Computed values

- SnPbSSe (space group #26): r2SCAN+rVV10 unit cell volume (8 atoms) 211.7 Å³, volume per atom 26.47 Å³